Within r²SCAN, tetragonal TiCo4Al3 [I4/mmm, #139] is found to have a bulk modulus of 176 GPa. rhombohedral YFeGe2 [R-3m, #166] was studied in MACE-MPA-0 (machine-learned potential) (remark: not the ground state), where its bulk modulus equals 98 GPa. Within r²SCAN, orthorhombic AgMnTiS4 [Imma, #74] is found to have a bulk modulus of 79 GPa. monoclinic Ta3W [Cm, #8] was studied in r²SCAN, where its bulk modulus equals 226 GPa. Within r²SCAN, ZnInGaS4 [I-4] is found to have a bulk modulus of 44 GPa. monoclinic C7H6HgI2N2 [P21/c, #14] was studied in r²SCAN+rVV10, where its bulk modulus equals 12 GPa. Within HSE, tetragonal ZrFeSi [P4/nmm, #129] is found to have a bulk modulus of 151 GPa. Ba2PdCuP2 [P-6m2] was studied in r²SCAN, where its bulk modulus equals 68 GPa. langasite Ba3Fe3TaSi2O14 was studied in r²SCAN+U, where its bulk modulus equals 93 GPa. Within r²SCAN, triclinic W4Al11 [P-1, #2] is found to have a bulk modulus of 141 GPa. Within GGA-PBEsol, cubic SrGeBr6 [Fm-3m, #225] is found to have a bulk modulus of 20 GPa. Within r²SCAN+U, cubic Dy2V2O7 [Fd-3m, #227] is found to have a bulk modulus of 216 GPa.